r2SCAN gives Ni$_{2}$PbF$_{6}$ (R32) a V/N of 13.5 Å³ per atom.
r2SCAN gives La$_{3}$NF$_{6}$ (Imm2) a density of 5.75 g/cm3, a signed distance to the hull of all other phases (positive above) of 77 meV/atom and a cohesion energy of 6.08 eV atom⁻¹.
r2SCAN+rVV10, averaged at 300 K gives RbSc5Te8 (C2/m) a direction-averaged hole mass of 0.33 m0.
r2SCAN+rVV10 gives K2SiBr6 (Fm-3m) a V/N of 29.1 Å³ per atom.
rigid-ion Morse (force field) predicts that the (010) surface of MgZn2O3 (Imm2) (9.8 Å film) has a surface energy γ of 1.28 J/m2.
the study of a defect (r2SCAN, against HSE06's band edges, with one trapped carrier's self-interaction removed) predicts that substitutional magnesium on the lithium site ($\mathrm{Mg_{Li}}$) in ZnLi$_{2}$F$_{4}$ (P4$_{1}$22) has a ΔH$_{f}$ of the defect at E$_{F}$ = E$_{VBM}$ + E$_{g}$/2 in its most favorable growth limit of -0.47 eV.
PET-MAD, in a cluster expansion on structures that the potential relaxed and DFT didn't predicts that SnTiHf (P6$_{3}$/mmc) (pair: Hf Ti) (remark: or higher) has a complete disordering temperature (MLIP-based cluster expansion) of 4000 K.
LDA gives L12 Ni3Ge (Pm-3m) a V/N of 10.6 Å³ per atom.
r2SCAN gives Pt$_{4}$VMg$_{3}$ (I4/mmm) (wavelength: 633, thickness: 10) a C* of 6, a solar absorptivity of a planar surface of 32 %, a daylight transmittance at a film thickness of 10 nm of 27 %, a width of the photon-energy interval showing hyperbolic behaviour of 0.00 eV and a reflectance contrast between polarisations at 633 nm of 11 points.
r2SCANh gives CsF$_{3}$ (cesium trifluoride) (R$\bar{3}$m) a calculated direct gap E$_{g}$^dir of 4.02 eV and a density of 4.10 g/cm3.
r2SCAN+D4 predicts that CuAgTeBr$_{6}$ (R3) has a formation energy from the elements of -0.39 eV atom⁻¹.
r2SCAN+rVV10 predicts that Ru$_{4}$LaCaSi$_{4}$ (P4/mmm) has a V/N of 17.2 Å³ per atom.
PBEsol gives ZnCuO$_{2}$ (I$\bar{4}$2d) a V/N of 11.5 Å³ per atom.
PBE predicts that RhMnAs (P$\bar{6}$2m) has a net magnetization of 1.08 Bohr magnetons per atom.
r2SCAN gives MnCr2S4 (P63mc) a density of 3.78 g/cm3, a signed distance to the hull of all other phases (positive above) of 30 meV/atom and a cohesion energy of 4.22 eV atom⁻¹.
r2SCAN gives RhK$_{2}$CsF$_{6}$ (R3m) a signed distance to the hull of all other phases (positive above) of 18 meV/atom.
HSE06 predicts that Li$_{2}$Si$_{3}$B$_{2}$O$_{10}$ (P3$_{1}$21) has a calculated electronic band gap of 7.73 eV.
r2SCAN gives Mg5Rh8As3 (Pm-3m) a formation energy from the elements of -0.51 eV atom⁻¹.
r2SCAN gives BeCs$_{2}$SiS$_{4}$ (C2) an electronic part of the relative permittivity at the r²SCAN level of 3.48.
r2SCAN gives AlCoRh$_{2}$ (Fm$\bar{3}$m) a density of 9.32 g/cm3 and a cohesion energy of 5.34 eV atom⁻¹.
PBEsol predicts that In$_{3}$HgPd$_{4}$ (Im$\bar{3}$m) has a net magnetization of 0.00 Bohr magnetons per atom.
r2SCAN gives niobium-doped WSe$_{2}$ with a dopant concentration of 10^19 cm⁻³, annealed at 425 °C after growth at 1000 °C, an anion share of 0.3 and a hydrogen partial pressure of 10^−3.5 bar (remark: in holes, at the solubility limit) a base-10 logarithm of the doping limit per cm³ of 21.02.
PBEsol+DMFT at 600 K with a fixed double counting, paramagnetic gives Co$_{3}$BaO$_{6}$ (Cmcm) (double counting: fixed, kelvin: 600) a DMFT bandgap E$_{g}$ in the PM phase of 0.0 eV, a DFT+DMFT mass enhancement factor of 1.5, a γ per formula unit (DMFT) of 33.2 mJ/(mol K²), a DMFT long-time local moment along one axis in the paramagnetic state, maximum over sites of 0.3 μ_B and a largest single-axis instantaneous local moment from dynamical mean-field theory of 1.25 μ_B.
PBE+D3(BJ) predicts that a sheet of In4Te2SeS (Cm) (1 layer) has an energy of cleavage of 0.32 J/m2.
r2SCAN+rVV10 gives BaNaC$_{8}$ (Pmmm) a net magnetization of 0.00 Bohr magnetons per atom.
r2SCAN predicts that Ag$_{3}$VO$_{4}$ (silver orthovanadate) (I$\bar{4}$2d) has a formation energy from the elements of -1.19 eV atom⁻¹.
r2SCAN+rVV10 predicts that Hg$_{2}$AgO$_{2}$F (C2/m) has a density of 9.12 g/cm3, a signed distance to the hull of all other phases (positive above) of 112 meV/atom and a cohesion energy of 2.46 eV atom⁻¹.
PBEsol gives AlH$_{3}$ (alane) (R$\bar{3}$c) (at 15 GPa) an incompressibility of 100 GPa. As measured, AlH3 (R-3c) at ambient pressure has a bulk modulus of 40 GPa.
r2SCAN+U predicts that BaFe$_{2}$O$_{4}$ (barium monoferrite) (I$\bar{4}$) has a calculated direct gap E$_{g}$^dir of 3.34 eV.
HSE06 gives W$_{3}$Se$_{4}$S$_{2}$ (P$\bar{6}$m2) a calculated electronic band gap of 1.19 eV.
PBE gives Ta$_{4}$GaSe$_{8}$ (F$\bar{4}$3m) a density of 8.18 g/cm3, a signed distance to the hull of all other phases (positive above) of 14 meV/atom, a cohesion energy of 5.07 eV atom⁻¹ and a density of states at the Fermi level of 0.59 per eV per atom.
PBE predicts that RuMg$_{2}$Y$_{2}$ (I4/mmm) has a V/N of 24.1 Å³ per atom.